- GdRuO4 (P-1): DFT-r2SCAN vibrational entropy S_vib at T = 50 K 8.4 J/(mol K), vibrational entropy S_vib at T = 100 K 30.0 J/(mol K), vibrational entropy S_vib at T = 200 K 78.6 J/(mol K), vibrational entropy S_vib at T = 298 K 120.6 J/(mol K), vibrational entropy S_vib at T = 600 K 211.2 J/(mol K), vibrational entropy S_vib at T = 1000 K 284.4 J/(mol K)
- Nb2SnC MAX phase (P63/mmc): DFT-r2SCAN vibrational entropy S_vib at T = 50 K 8.0 J/(mol K), vibrational entropy S_vib at T = 100 K 31.6 J/(mol K), vibrational entropy S_vib at T = 200 K 74.8 J/(mol K), vibrational entropy S_vib at T = 298 K 106.4 J/(mol K), vibrational entropy S_vib at T = 600 K 170.0 J/(mol K), vibrational entropy S_vib at T = 1000 K 219.2 J/(mol K)
- Al2CaS4 (Cccm, No. 66): DFT-r2SCAN vibrational entropy S_vib at T = 50 K 13.3 J/(mol K), vibrational entropy S_vib at T = 100 K 50.4 J/(mol K), vibrational entropy S_vib at T = 200 K 123.2 J/(mol K), vibrational entropy S_vib at T = 298 K 179.2 J/(mol K), vibrational entropy S_vib at T = 600 K 291.2 J/(mol K), vibrational entropy S_vib at T = 1000 K 378.7 J/(mol K)
- BaCaMgP2 (Cmc21): r2SCAN+rVV10 vibrational entropy S_vib at T = 50 K 15.5 J/(mol K), vibrational entropy S_vib at T = 100 K 50.0 J/(mol K), vibrational entropy S_vib at T = 200 K 111.5 J/(mol K), vibrational entropy S_vib at T = 298 K 156.0 J/(mol K), vibrational entropy S_vib at T = 600 K 239.5 J/(mol K), vibrational entropy S_vib at T = 1000 K 302.0 J/(mol K)
- BaPt(AsO4)2 (C2/m): DFT-r2SCAN vibrational entropy S_vib at T = 50 K 26 J/(mol K), vibrational entropy S_vib at T = 100 K 76 J/(mol K), vibrational entropy S_vib at T = 200 K 170 J/(mol K), vibrational entropy S_vib at T = 298 K 250 J/(mol K), vibrational entropy S_vib at T = 600 K 422 J/(mol K), vibrational entropy S_vib at T = 1000 K 565 J/(mol K)
- GeSr4Te5 (I4, No. 79): r2SCAN+rVV10 vibrational entropy S_vib at T = 50 K 89 J/(mol K), vibrational entropy S_vib at T = 100 K 213 J/(mol K), vibrational entropy S_vib at T = 200 K 371 J/(mol K), vibrational entropy S_vib at T = 298 K 467 J/(mol K), vibrational entropy S_vib at T = 600 K 640 J/(mol K), vibrational entropy S_vib at T = 1000 K 767 J/(mol K)
- Ga2Mg3Se6 (R3, No. 146): r2SCAN+rVV10 vibrational entropy S_vib at T = 50 K 54 J/(mol K), vibrational entropy S_vib at T = 100 K 140 J/(mol K), vibrational entropy S_vib at T = 200 K 280 J/(mol K), vibrational entropy S_vib at T = 298 K 378 J/(mol K), vibrational entropy S_vib at T = 600 K 562 J/(mol K), vibrational entropy S_vib at T = 1000 K 701 J/(mol K)
- CdCsNdTe3 (Cmcm, No. 63): r2SCAN+rVV10 vibrational entropy S_vib at T = 50 K 66.6 J/(mol K), vibrational entropy S_vib at T = 100 K 144.0 J/(mol K), vibrational entropy S_vib at T = 200 K 239.4 J/(mol K), vibrational entropy S_vib at T = 298 K 297.6 J/(mol K), vibrational entropy S_vib at T = 600 K 401.4 J/(mol K), vibrational entropy S_vib at T = 1000 K 477.6 J/(mol K)